We ran PBEsol on Al1 As2 B1 (space group P-4m2) and found that its Debye temperature from elastic constants is 474.8 K.
When Al1 Ca1 Zn1 (space group Pnma) is calculated with r2SCAN, the net magnetic moment μ is 0.00 μB/atom.